Q: What does r2SCAN meta-GGA give for Rb2Na3LiH6 (space group C2)?
A: The unit-cell volume (Z = 2) is 411.3 Å³ and the volume per atom is 17.14 Å³.

Task: estimate the MACE-MPA-0 (machine-learned potential) result for Pb3HfSn2O9 (space group Cmmm).
Answer: volume of the unit cell (30 atoms) 423.8 Å³ and volume per atom 14.13 Å³

Task: estimate the r2SCAN meta-GGA result for CaCd2TeO6 (space group #7).
Answer: volume of the conventional unit cell 253.4 Å³ and number of atoms in the cell 20

Q: What does r2SCAN meta-GGA give for body-centered cubic Mo?
A: The unit cell volume (2 atoms) is 31.29 Å³.

Q: What does PBEsol+D3(BJ) give for CuIn (space group #123)?
A: The conventional cell volume (Z = 1) is 31.80 Å³.

Task: estimate the GGA-PBEsol result for ScAg2InO4 (space group #164).
Answer: volume of the conventional unit cell 112.5 Å³ and number of atoms in the cell 8

Q: What does GGA-PBE give for ordered InP0.5As0.5 (space group #160)?
A: The unit cell volume (hexagonal axes, 12 atoms) is 336.1 Å³.

Q: What does GGA-PBE give for Sr2CaCl6 (space group #139)?
A: The conventional cell volume is 538.9 Å³ and the number of atoms in the cell is 18.

Task: estimate the r2SCAN meta-GGA result for NaBaAl4O6N (space group #159).
Answer: unit cell volume (26 atoms) 323.7 Å³

Task: estimate the vdW-DF3-opt2 result for ZrPd5 (space group #65).
Answer: volume of the unit cell 188.2 Å³ and number of atoms in the cell 12

Q: What does DFT-LDA give for MnZnSe2 (space group #115)?
A: The unit cell volume (Z = 1) is 82.07 Å³.

Task: estimate the GGA-PBEsol result for W2CoPt2Ni (space group #99).
Answer: conventional cell volume (Z = 1) 81.86 Å³

Q: What does r2SCAN meta-GGA give for Pt3CuAl (space group Cmcm)?
A: The cell volume (20 atoms) is 281.2 Å³ and the volume per atom is 14.06 Å³.

Task: estimate the PET-MAD-S 1.6 (machine-learned potential) result for La3RhZn2 (space group #123).
Answer: volume of the conventional unit cell (6 atoms) 148.7 Å³

Q: What does PET-OMat-S (machine-learned potential) give for AlB3N4 (space group #215)?
A: The cell volume V is 56.69 Å³ and the number of atoms in the cell is 8.

Task: estimate the RPBE result for HfZn3 (space group #221).
Answer: cell volume 67.98 Å³, number of atoms in the cell 4 and volume per atom 16.99 Å³

Task: estimate the optB88-vdW result for NbSe2 (space group #166).
Answer: volume of the conventional unit cell (hexagonal axes) 210.2 Å³, number of atoms in the cell 9 and volume per atom 23.36 Å³

Q: What does PET-MAD-S 1.6 (machine-learned potential) give for In4ScAl3N8 (space group #8)?
A: The volume of the conventional unit cell (32 atoms) is 425.8 Å³ and the volume per atom is 13.31 Å³.

Task: estimate the PET-OMat-S (machine-learned potential) result for Ta2RhAl5 (space group #123).
Answer: unit cell volume (Z = 1) 127.6 Å³

Q: What does DFT-LDA give for ScBiV2O8 (space group #119)?
A: The volume of the conventional unit cell is 298.4 Å³, the number of formula units Z is 2 and the volume per atom is 12.43 Å³.

Q: What does GGA-PBEsol give for Ru8CoRhNi6 (space group #8)?
A: The volume of the unit cell is 390.4 Å³ and the number of formula units Z is 2.

Task: estimate the optB88-vdW result for SnGe (space group #186).
Answer: cell volume 118.9 Å³ and number of formula units Z 2

Q: What does WC give for Nb (space group Im-3m)?
A: The cell volume is 35.26 Å³ and the number of atoms in the cell is 2.

Q: What does HSE06 hybrid DFT give for LiLa2AgO2Se2 (space group #115)?
A: The unit cell volume (Z = 1) is 156.0 Å³.

Q: What does r²SCAN+rVV10 give for calcite-type AlBO3?
A: The unit-cell volume (hexagonal axes, Z = 6) is 235.5 Å³.

Task: estimate the PET-MAD-S 1.6 (machine-learned potential) result for 4H-CdTe.
Answer: cell volume V (Z = 4) 281.7 Å³

Task: estimate the PET-MAD-S 1.6 (machine-learned potential) result for InScN2 (space group #156).
Answer: unit cell volume 59.84 Å³ and number of formula units Z 1

Task: estimate the r2SCAN meta-GGA result for YRhAgIn (space group F-43m).
Answer: volume of the unit cell (16 atoms) 312.6 Å³ and volume per atom 19.54 Å³

Q: What does r²SCAN+SOC give for Cs6Au4BrCl (space group #139)?
A: The conventional cell volume is 929.3 Å³ and the number of formula units Z is 2.

Task: estimate the r²SCAN+rVV10 result for TiPt2Se3Te3 (space group P3m1).
Answer: conventional cell volume (Z = 1) 214.2 Å³ and volume per atom 23.80 Å³

Task: estimate the PET-OMat-S (machine-learned potential) result for LaAu2 (space group P6/mmm).
Answer: conventional cell volume (3 atoms) 73.62 Å³

Task: estimate the r²SCAN+U result for BaMnO2 (space group #14).
Answer: cell volume 272.6 Å³ and number of formula units Z 4